Calculated properties

[r2SCAN+rVV10] rhombohedral manganese monosulfide (MnS) (No. 166): volume of the conventional unit cell (hexagonal axes, 12 atoms) = 251.3 Å³, volume per atom = 20.94 Å³
[GGA-PBEsol] cubic Au7W (No. 225): unit cell volume (32 atoms) = 538.7 Å³